Al4CuAg (P3m1, No. 156) by r2SCAN → unit cell volume (6 atoms) 92.23 Å³